Calculated properties

1. Zn$_{3}$Fe$_{4}$Mo$_{6}$O$_{24}$ (space group P$\bar{1}$): r²SCAN+U conduction-band effective mass 6.40 m0
2. LuGa$_{4}$AlP$_{6}$ (space group P3m1): r²SCAN+SOC conduction-band effective mass 0.93 m0